DFT results

compound  symmetry  case  functional  result
Mg₂₃Al₃₀ intermetallic  R3̄  (011̄2) slab, Mg (out of MgAl) termination above MgAl and Al  r2SCAN  work function 3.78 eV
calcium zinc technetium nitride (CaZn₂TcN₄)  Pmn2₁  -  r2SCAN  energy of formation -0.43 eV/atom
Bi₂PrO₄Br  P4/mmm  mobile electrons  r2SCAN+SOC  Seebeck coefficient at 300 K (doping 1e+18 per cm³) -350 μV/K; Seebeck coefficient at 300 K (doping 1e+19 per cm³) -166 μV/K; Seebeck coefficient at 300 K (doping 1e+20 per cm³) -49 μV/K
potassium silver mercury chloride (K₃Ag₃HgCl₈)  R3̄m  -  r2SCAN+rVV10  calculated least direct gap 2.28 eV; calculated band gap with spin-orbit coupling 2.14 eV
rutile TaO₂  P4₂/mnm  (110) slab, O termination above Ta₂O₂  r2SCAN  work function 3.68 eV
skutterudite Ru₄PrSb₁₂  -  -  r2SCAN  absorption of a small sphere in water (400 to 700 nm) 7.3 μm²/μm³; absorption of a small sphere in water (700 to 1350 nm) 2.4 μm²/μm³
lithium copper oxide (Li₇Cu₆O₁₂)  P1̄  -  r2SCAN  magnetisation 0.046 T; spin polarisation at Fermi level 96 %
CsSb₂S₄  P1̄  -  r2SCAN+rVV10  calculated Kane energy of the transition across the least direct gap 0.13 eV